## monoclinic Sr2IO5 (C2)
r²SCAN results
distance to the next valence band of its spin: 1.11 eV

## monoclinic WNiYbNaO6 (P2_1)
r²SCAN+U results
distance to the next valence band of its spin: 0.00 eV

## triclinic C28H46Mn (P-1)
r²SCAN+rVV10 results
distance to the next valence band of its spin: 0.58 eV
distance to the valence top of the other spin: 0.71 eV

## monoclinic EuAsO2I (P2_1/m)
r²SCAN results
distance to the next valence band of its spin: 0.00 eV
distance to the valence top of the other spin: 2.76 eV